First-principles data

According to PET-OMat-S (machine-learned potential), TiTa2Mo (F-43m) has a volume of the unit cell of 274.9 Å³, a number of atoms in the cell of 16 and a volume per atom of 17.18 Å³.

According to DFT-PBE, V2Mo8Ge3Si3 (C2) has a unit cell volume (32 atoms) of 464.3 Å³.

According to DFT-r2SCAN, Fe3Ni2 (I4/mmm) has a conventional cell volume (Z = 2) of 113.4 Å³.

According to PET-OMat-S (machine-learned potential), Ta4Nb4Co (I4/mmm) has a cell volume (18 atoms) of 314.2 Å³.

According to GFN1-xTB (tight binding), Al8P6SbAs (R3m) has a unit-cell volume (hexagonal axes) of 1055 Å³ and a number of formula units Z of 3.

At the PBE+D3(BJ) level, W3MoSe8 (Pm) shows a unit cell volume of 243.3 Å³, a number of formula units Z of 1 and a volume per atom of 20.28 Å³.

At the DFT-PBE level, Rb4PdPtC4 (C2/m) shows a unit cell volume (Z = 2) of 549.8 Å³.

At the vdW-DF-cx level, Mg2CdZnS4 (Cm) shows a unit cell volume of 368.0 Å³, a number of atoms in the cell of 16 and a volume per atom of 23.00 Å³.

According to DFT-r2SCAN, Sc2Ti4Ga3N3 (C2/c) has a cell volume (Z = 4) of 656.6 Å³.

At the Stillinger-Weber (force field) level, Cd4Se2STe (Amm2) shows a unit-cell volume of 454.6 Å³ and a number of formula units Z of 2.

At the DFT (LDA) level, BaNiSn2 (Cmcm) shows a unit cell volume (16 atoms) of 394.0 Å³.

At the PET-OMat-S (machine-learned potential) level, LiYAuGa (F-43m) shows a cell volume V (Z = 4) of 317.9 Å³.

According to rVV10, SbAt3 (R-3) has a cell volume V (hexagonal axes, Z = 6) of 1061 Å³.

According to DFT-r2SCAN, Cs2ClF (P4/mmm) has a conventional cell volume of 144.6 Å³ and a number of formula units Z of 1.

According to DFT-r2SCAN, Ag2O3 (Fdd2) has a conventional cell volume (40 atoms) of 500.4 Å³.

According to DFT-PBEsol, LiRuGa2 (Fm-3m) has a unit cell volume of 213.9 Å³, a number of atoms in the cell of 16 and a volume per atom of 13.37 Å³.

At the AM05 level, LaPt5 (P6/mmm) shows a unit cell volume (6 atoms) of 108.9 Å³.

According to r²SCAN+rVV10, ordered MnSe1.5S0.5 (P-3m1) has a unit cell volume of 242.8 Å³, a number of atoms in the cell of 12 and a volume per atom of 20.23 Å³.

At the SevenNet-0 (machine-learned potential) level, Sn2SO5 (P-421c) shows a unit cell volume of 1156 Å³ and a number of atoms in the cell of 64.

At the r²SCAN+rVV10 level, KLi2EuTe4 (I4mm) shows a volume of the conventional unit cell (Z = 2) of 461.1 Å³ and a volume per atom of 28.82 Å³.

According to DFT-r2SCAN, CaNi2RhO6 (C2) has a unit cell volume (Z = 2) of 239.8 Å³ and a volume per atom of 11.99 Å³.

According to r²SCAN+rVV10, CuAgBi (P1) has a cell volume V (72 atoms) of 1539 Å³.

According to MACE-MPA-0 (machine-learned potential), Y2CuO4 (I4/mmm) has a unit-cell volume of 178.4 Å³ and a number of atoms in the cell of 14.

According to rev-vdW-DF2, BiSb3S2Te4 (Pm) has a cell volume (Z = 1) of 305.3 Å³ and a volume per atom of 30.53 Å³.